Formula & Space group & Method & Distance to the next valence band [eV] \\
\hline
K$_2$Mg$_2$PoO$_6$ & C2/m & DFT (r2SCAN) & 0.18 \\
K$_3$O(NO$_2$) & I4cm & DFT (r2SCAN) & 0.03 \\
CsInHfF$_6$ & P312 & DFT (r2SCAN) & 2.74 \\
lead fluoroiodide (PbIF) & P4/nmm & r2SCAN+rVV10 & 0.40 \\
La3In5S12 & Ia-3d & r2SCAN+rVV10 & 0.00 \\
KHg$_2$O$_2$I & P6$_2$22 & r2SCAN+rVV10 & 0.03 \\
C$_4$H$_5$N & Pnma & r2SCAN+rVV10 & 0.00 \\